| Crystal | Space group | Functional | Remark | Result |
|---|---|---|---|---|
| ScFe2 | Fd-3m | r²SCAN | - | magnetic moment 3.34 μB/formula unit |
| L12 LuPt3 | - | r²SCAN | - | magnetic moment per formula unit 0.00 μB |
| BiSb2Te | R-3m | r²SCAN | - | total spin moment 0.00 μB/formula unit |
| NiO | Fm-3m | HSE06 | not the ground state | total magnetic moment per formula unit 2.0 μB |
| monoclinic HfZrSeS5 | Pm | r²SCAN | - | net magnetic moment 0.00 μB per formula unit |
| monoclinic La2TiO5 | P2_1/c | r2SCAN+U | - | total spin moment 0.00 μB per formula unit |
| triclinic Ba3Mn5O8 | P1 | r2SCAN+U | - | magnetic moment 5.00 μB per formula unit |
| LiMgVO4 | Cmcm | r²SCAN | - | total magnetic moment per formula unit 0.00 μB |
| LaMnPtGe2 | I-4m2 | r2SCAN+SOC | - | total magnetic moment 0.00 μB/formula unit |
| orthorhombic Ba2BeSe2F2 | Ibam | r2SCAN+rVV10 | - | magnetic moment 0.00 μB per formula unit |
| orthorhombic W2MoO9 | Cmm2 | r²SCAN | - | total magnetic moment per formula unit 0.00 μB |
| tetragonal Mn2TlAsTe | P4/mmm | r2SCAN+rVV10 | - | net magnetic moment 0.00 μB per formula unit |